DFT results

crystal, symmetry, functional, calculated bandgap [eV], expt.
As2Se3, R-3m, HSE06+D3, 0.59, As2Se3 (amorphous): optical gap 1.8 eV (bulk glass)